Calculated properties

Calculations on Ti2AuAl in P4/mmm with r²SCAN yield a mean spins with what they induce (Ti) of 0.92 μB.

With r²SCAN, we obtain for CuCr4VSe8 in F-43m a mean spins with what they induce (Cr) of 2.98 μB and a mean spins with what they induce (V) of 2.07 μB.

Calculations on Tl<sub>2</sub>VSe<sub>2</sub>F in P2<sub>1</sub>/m, No. 11 with r²SCAN yield a mean spins with what they induce (V) of 2 μB.

Calculations on MgFeAlO4 in Imma with r²SCAN+U yield a mean spins with what they induce (Fe) of 5 μB.